| crystal | space group | case | observed | functional | remark | result |
|---|---|---|---|---|---|---|
| KF(100) (Fm-3m) covered by WO3(001) (P4/nmm) | - | - | - | r2SCAN+rVV10 | - | work of separation 0.13 J/m²; shortest distance across 3.07 Å; interface dipole 0.32 eV |
| Sr2Rh2GeSi | P4mm | -1% biaxial strain in the (001) plane | - | DFT-PBEsol | - | density of states within about 0.2 eV of the Fermi level 0.519 states/eV per atom; mean in-plane stress, positive in tension -1.338 GPa |
| Cr5HgSe8 | C2/m | - | - | DFT-r2SCAN | - | plasma frequency 1.12 eV; rms Fermi velocity 1.84 ×10⁵ m/s; resistivity times mean free path 78.1 ×10⁻¹⁶ Ω m²; lowest plasma frequency 0.71 eV; highest plasma frequency 1.55 eV; resistivity times mean free path along best axis 42.6 ×10⁻¹⁶ Ω m² |
| Pnma CaZrO3(010) on R-3m NaInSe2(10-14) | - | - | - | r2SCAN+rVV10 with HSE06 band edges | - | valence offset (film less substrate) -2.28 eV; conduction offset (film less substrate) 1.57 eV |
| In4ZnPd5 | P4/mmm | - | - | DFT-r2SCAN | - | absorption of a small sphere in water (400 to 700 nm) 32 μm²/μm³; absorption of a small sphere in water (700 to 1350 nm) 2.2 μm²/μm³ |
| Y6Pd4MgGa | I4/mmm | - | - | LAK | - | density of states within about 0.4 eV of the Fermi level 0.604 states/eV per atom |
| ZnNiPtTi | I-4m2 | -2.25% uniaxial strain along [100], other dimensions held | - | WC | - | mean Fermi velocity 1.547 10⁵ m/s |
| W3RhB3 | Cmcm | - | - | DFT-r2SCAN | - | mean Bader basin volume (W) 13.0 Å³; mean Bader basin volume (Rh) 13.9 Å³; mean Bader basin volume (B) 7.8 Å³ |
| CaFe2Sb2P6O24 | R-3 | - | - | r2SCAN+U | - | log moment slope with log volume 0.00; hydrostatic bulk modulus 70.5 GPa |
| ReW4B2P | I4/mcm | (105) surface plane | - | DFT-r2SCAN | - | surface energy 2.61 J/m2 |
| Zn4ZrSc5 | P4/mmm | (001) surface plane, top layer Zn, then Sc and Zr | - | DFT-r2SCAN | - | work function 4.12 eV |
| glassy Al42.86N14.29O42.86 | - | aluminum-site gallium (GaAl) | - | DFT-HSE06 | this method failed its lab check in oxides; a learned potential made the glass; often metastable | standard deviation over sites of the transition level above valence band (0/-1) 0.44 eV |
| Y3Gd5O12 | I212121 | - | - | r2SCAN and HSE06 | - | highest polar longitudinal frequency 608 cm-1 |
| NiTaSbO6 | P42/mnm | chemically disordered alloy | - | r2SCAN+U | - | mean nearest neighbour distances (Ta–O) 1.99 Å; mean nearest neighbour distances (Sb–O) 1.99 Å |
| C32H24N6O2 | P-1 | - | - | r2SCAN+rVV10 | - | electron density of states mass 5.2 m_e; effective density of conduction states at 300 K 2.9e+20 per cm³; distance to the next conduction band 0.00 eV; hole mass 5.6 m_e; hole density of states mass 6.3 m_e; effective density of valence states at 300 K 4e+20 per cm³ |
| Sr2CaB2O6 | C2/m | at 600 K | - | DFT-r2SCAN | - | frequency below which heat is carried in 100 nm grains (50%) 74 cm-1; frequency below which heat is carried in 100 nm grains (90%) 329 cm-1 |
| Sr6TeSe3S2 | C2/m | - | - | r2SCAN+rVV10 | - | rms displacement at 298 K (Se, a) 0.096 Å; rms displacement at 298 K (Se, b) 0.096 Å; rms displacement at 298 K (Se, c) 0.096 Å; rms displacement at 298 K (S, a) 0.097 Å; rms displacement at 298 K (S, b) 0.099 Å; rms displacement at 298 K (S, c) 0.100 Å |
| Ruddlesden–Popper Ti2Sr3O7 | I4/mmm | +1.5% biaxial strain in the (100) plane | unstrained Ti2Sr3O7 (layered perovskite, I4/mmm): band gap = 3.2 eV | DD-RSH-CAM | - | calculated band gap 4.59 eV |
| Mg14YSi | Amm2 | - | - | DFT-r2SCAN | - | mean Bader charge (Si) -2.83 e |
| Al3Ta2Ti3 | Immm | - | - | DFT-r2SCAN | - | shear modulus 55.0 GPa; Young's modulus 146 GPa; Poisson ratio 0.32; density 7.31 g/cm³; hydrostatic bulk modulus 138 GPa; universal anisotropy index 6.1 |
| VMnBiO5 | P-1 | - | - | r2SCAN+U | - | electrons per atom (filled shells, V 3d) 2.9; band centre from the valence band top (filled shells, V 3d) -5.09 eV; electrons per atom (filled shells, O 2p) 4.9; band centre from the valence band top (filled shells, O 2p) -4.24 eV |
| CoCa2BaF8 | P2/m | - | - | DFT-HSE06 | - | sizes of the largest moments within atomic spheres (Co) 2.71 μB |
| Zn2CaSi2 | I4/mmm | - | - | DFT-r2SCAN | - | quadrupole coupling size (Zn) 7.77 MHz; highest NQR line (Zn) 2.33 MHz; field gradient Vzz (Si) 1.45 ×10²¹ V/m²; field gradient's asymmetry (Si) 0.00 |
| palladium iodate | Pbca | on the r2SCAN+rVV10 structure | - | B3LYP | - | calculated band gap 3.14 eV |